At the PBEsol+DMFT level, mu-Nb6Fe7 (R-3m) shows a computed band gap of 0.00 eV. According to r²SCAN, Y5ScZn4 (No. 47) has a states at the Fermi level of 0.83 per eV per atom. According to r²SCAN, GdCo2Si2 (No. 139) has a magnetic moment of 0.00 μB per atom. According to PBEsol on HSE06 bands with spin–orbit coupling, zinc-blende aluminum phosphide has an electron mobility at 300 K (mean over directions) of 551.3 cm²/(V s), an electron mobility at 300 K (in the strained plane, on average) of 551.3 cm²/(V s), an electron mobility at 300 K (normal to the strained plane) of 551.3 cm²/(V s), a hole mobility at 300 K (mean over directions) of 103.4 cm²/(V s), a hole mobility at 300 K (in the strained plane, on average) of 103.4 cm²/(V s) and a hole mobility at 300 K (normal to the strained plane) of 103.4 cm²/(V s). Experimentally, AlP (F-43m) has an electron mobility of 80 cm²/(V s) (zincblende, 300 K, high purity). According to HSE06 with spin–orbit coupling, rhombohedral Bi2Se3 (R-3m) has a hole mass in the heaviest direction of 0.33 m_e, a hole density of states mass of 0.13 m_e and an effective density of valence states at 300 K of 1.1e+18 per cm³. Measurements on Bi2Se3 (R-3m) find a hole mass of 0.12 m_e. At the r²SCAN+rVV10 with HSE06 band edges level, the Cs2S(100) (Pnma)/ZnGeP2(100) (I-42d) heterojunction shows a valence offset (film less substrate) of -1.57 eV and a conduction offset (film less substrate) of -0.218 eV. According to r²SCAN+rVV10, I41/a HfGeO4(001) on R-3m ScAlCO(01-12) has a work of separation of 1.42 J/m², a shortest distance across of 1.79 Å and an interface dipole of 0.806 eV. According to r²SCAN, Li3CrH2O2 (No. 65) has an electron mass (along c) of 1.4 m_e, an electron mass (along a) of 2.9 m_e and an electron mass (along b) of 2.9 m_e. At the r²SCAN level, LaMnTiPb2 (I-4m2) (remark: not the ground state; doubtful) shows a bulk modulus of 64 GPa. At the r²SCAN+rVV10 with HSE06 band edges level, Se-site Br (Br_Se) in rock-salt calcium selenide (No. 225) (in the growth that favours it most) shows a formation energy with Fermi level in mid gap of -1.24 eV. According to r²SCAN, Ti5AlSb2 (I4/mcm) has a rms displacement along one axis at 0 K (Ti) of 0.044 Å, a rms displacement along one axis at 0 K (Al) of 0.048 Å and a rms displacement along one axis at 0 K (Sb) of 0.035 Å. According to optB86b-vdW, a two-dimensional (2D) nanosheet of WSnS4 (No. 59) (1 layer) has a work function of 6.04 eV. At the r²SCAN+rVV10 level, Tl6ICl5 (No. 12) (remark: has imaginary modes; without LO-TO splitting) shows a highest zone-center phonon of 149 cm⁻¹. At the r²SCAN level, B20 rhodium germanide (No. 198) shows an elastic constant (C11) of 135 GPa, an elastic constant (C12) of 77.7 GPa and an elastic constant (C44) of 78.0 GPa. At the r²SCAN level, Ir2Al8Si (No. 12) shows a resistivity times mean free path along worst axis of 22.7 ×10⁻¹⁶ Ω m². At the r²SCAN+rVV10 level, ordered W0.5Mo0.5S2 (No. 38) (remark: elastically unstable) shows an elastic constant (C11) of 240 GPa, an elastic constant (C12) of 16.3 GPa, an elastic constant (C13) of 59.4 GPa, an elastic constant (C22) of 42.7 GPa, an elastic constant (C23) of 6.3 GPa and an elastic constant (C33) of 239 GPa. At the r²SCAN level, SrCaPtAg (No. 38) shows an elastic constant (C44) of 20.8 GPa, an elastic constant (C55) of 26.9 GPa and an elastic constant (C66) of 28.1 GPa. According to GGA-PBEsol, N-site As (As_N) (site 2 of 2) in calcium silicon nitride (No. 33) (1 in 16) has a substitution energy of 3.13 eV. According to r²SCAN, Mg2Zr2NiPtZn2 (P-4m2) has a states at the Fermi level of 0.47 per eV per atom. According to r²SCAN, Nb2Co2In (No. 127) has a log moment slope with log volume of 2.46 and a hydrostatic bulk modulus of 172 GPa. According to HSE06, the (100) surface of V10Mn (C2/m) (13.7 Å film) has a density of states within about 0.2 eV of the Fermi level of 0.918 states/eV per atom. At the HSE06 level, Lu2Cu2SrPbSe6 (No. 38) shows a volume of 23.8 Å³ per atom. At the r²SCAN+U level, Cs3MnO3 (P-1) (at 300 K) shows a lattice thermal conductivity (a) of 0.90 W/(m K), a lattice thermal conductivity (b) of 0.77 W/(m K) and a lattice thermal conductivity (c) of 0.81 W/(m K). At the r²SCAN+rVV10 level, C7H6ClNO3S (No. 14) shows an electrons per atom (filled shells, N 2p) of 1.8, a band centre from the valence band top (filled shells, N 2p) of -8.26 eV, an electrons per atom (filled shells, S 3p) of 2.7, a band centre from the valence band top (filled shells, S 3p) of -4.88 eV, an electrons per atom (filled shells, Cl 3p) of 5.1 and a band centre from the valence band top (filled shells, Cl 3p) of -2.62 eV. At the r²SCAN+U shifted to the HSE06 gap level, CrGeNbO6 (No. 102) shows an onset of direct absorption at 1 per μm of 3.53 eV, a computed onset above band gap of 0.23 eV, an onset of direct absorption at 10 per μm of 4.58 eV, a direct absorption at 589 nm of 0.00 per μm and an efficiency of an ideal solar cell 0.5 μm thick by direct absorption of 0.9 %. At the r²SCAN+rVV10 level, CoAl(111) (Pm-3m)/Ta3AlC2(0001) (P63/mmc) shows a work of separation of 5.25 J/m², a shortest distance across of 2.31 Å and a contact potential of -0.577 eV. According to r²SCAN with spin–orbit coupling, MgMnInS4 (Imma) has a spin magnetisation of 0.32 T. According to r²SCAN, the (105) surface of SrNi2Sb2 (I4/mmm) (no spin) has a work function of 3.36 eV. According to r²SCAN, zinc silicate (No. 121) (at 300 K) has a frequency below which heat is carried (50%) of 57 cm-1 and a frequency below which heat is carried (90%) of 116 cm-1. According to r²SCAN+rVV10, Cu2C4N2H3SCl (No. 2) has a bulk over shear modulus of 2.60, a longitudinal sound speed of 3.39 km/s, a transverse sound speed of 1.71 km/s, a mean sound speed of 1.92 km/s, a Debye temperature of 251 K and a minimum lattice thermal conductivity of 0.73 W/(m K). According to r²SCAN, LaMg4Ge2 (No. 136) has an absorption of a small sphere in water (400 to 700 nm) of 15 μm²/μm³ and an absorption of a small sphere in water (700 to 1350 nm) of 5.4 μm²/μm³. According to r²SCAN, Zr6AuAl (No. 123) has a mean Bader charge (Zr) of 0.59 e, a mean Bader charge (Au) of -2.27 e and a mean Bader charge (Al) of -1.30 e.